[r2SCAN with HSE06 band edges] quartz-type BAsO4 [P3121], Be on B's site (remark: further charges may be stable): E_ZPL (electron capture, initial charge 0) = 4.58 eV, Franck–Condon relaxation energy on electron trapping by the 0 charge state = 1.23 eV, mean phonon energy of the q → q − 1 electron-capture transition with q = 0 = 89 meV, lower bound on the Huang–Rhys factor S for electron capture in charge state 0 = 13.8, classical barrier for nonradiative electron capture in the 0 charge state = 2.28 eV, free-to-bound emission peak (radiative electron capture, initial q = 0) = 3.35 eV
[r2SCAN+rVV10] monoclinic RhZrTe2 [P21/c]: ρλ along the worst axis = 58.6 ×10⁻¹⁶ Ω m²